Calculated properties

r2SCAN gives Au2MnGeS4 in I-4 a net magnetic moment of 0.00 μB/formula unit.
revPBE predicts that MoAu7 in Im-3m (remark: another spin order may be lower) has a total magnetic moment of 3.85 μB per formula unit.
HISS gives MnRh2Al in Fm-3m (remark: other calculations of this phase find no net moment) a total magnetic moment of 4.86 μB/formula unit.
optB86b-vdW gives Ca4Bi2Te3Br2 in P-3m1 a net moment per formula unit of 0.00 μB.
PBE predicts that Ti2B5 in C2/m has a net magnetic moment of 0.00 μB per formula unit.
PBEsol gives Mn2OSe in P-4m2 a net magnetic moment of 0.00 μB/formula unit.
r²SCAN+U+rVV10 gives Cs3Cr2Cl7 in I4/mmm a net moment per formula unit of 8.00 μB.
r²SCAN+rVV10 gives LiCrSi2O6 in C2/c a magnetic moment of 0.00 μB/formula unit.
HSEsol gives BaMg16Zn15Te32 in F222 a total magnetic moment per formula unit of 0.00 μB.
r2SCAN gives MnGe2 in I4/mcm a total magnetic moment of 0.00 μB/formula unit.
r2SCAN gives Mn2Al8C5 in R-3m a net magnetisation per formula unit of 0.00 Bohr magnetons.
r2SCAN gives AlSbTe in Pnma a magnetic moment per formula unit of 0.00 μB.
r²SCAN+rVV10 predicts that CsNa2Au3Bi2 in R-3m has a magnetic moment per formula unit of 0.00 μB.
LDA predicts that PbNiI4 in C2/m (remark: another spin order may be lower) has a total spin moment of 2.00 μB per formula unit.
r²SCAN+rVV10 predicts that InMo3Re3Se8 in R3 has a total magnetic moment of 0.00 μB per formula unit.
r2SCAN gives TbPdSn in Pnma (remark: 4f moments left out) a magnetic moment of 0.00 μB per formula unit.
rVV10 predicts that TiWAl10 in P312 (remark: doubtful) has a net magnetic moment of 0.22 μB/formula unit.
HSE06 predicts that PtPdNi2 in R3m (remark: another spin order may be lower) has a magnetic moment per formula unit of 2.54 μB.
r2SCAN predicts that KBa3VAs4 in P-43n has a magnetic moment of 0.00 μB per formula unit.
r2SCAN predicts that Hf2FeSi2 in C2/m has a magnetic moment of 0.00 μB/formula unit.
LDA gives Fe3Al2Sn in P-3m1 (remark: another spin order may be lower) a magnetic moment of 1.12 μB per formula unit.
PBE+U predicts that Rb3MnF6 in I4/mmm (remark: another spin order may be lower) has a total magnetization of 4.0 μB per formula unit.
r²SCAN+rVV10 gives Li4CaSn4Te7 in P21/m a net moment per formula unit of 0.00 μB.
PBEsol gives LiNiO2 in C2/c (remark: other calculations of this phase find no net moment) a total magnetization of 1.0 μB per formula unit.
r²SCAN+U gives CaTiP2O6 in P1 a magnetic moment per formula unit of 0.00 μB.
r2SCAN predicts that PtAl4Ge5 in Cmcm has a magnetic moment of 0.00 μB per formula unit.
r2SCAN predicts that Sr3UO6 (tristrontium uranate) in P21/c has a net magnetic moment of 0.00 μB/formula unit.
PBEsol gives ScV4C5 in R-3m a net magnetic moment of 0.00 μB per formula unit.
r²SCAN+rVV10 predicts that ScInOBr2 in Cmcm has a magnetic moment of 0.00 μB per formula unit.
r2SCAN gives rock-salt zirconium monoarsenide a magnetic moment per formula unit of 0.00 μB.
r2SCAN predicts that Mg3WO6 in P21/c has a total magnetic moment of 0.00 μB per formula unit.
PBE0 gives L12 LuPt3 in Pm-3m a magnetic moment of 0.25 μB/formula unit.